BiNi<sub>2</sub>BP<sub>2</sub>O<sub>10</sub> [P2<sub>1</sub>/m, no. 11], at 300 kelvin by r²SCAN+U -> median MFP of heat-carrying phonons 33 nm, median heat-carrier speed 3.0 km/s, κ-weighted median phonon relaxation time 11 ps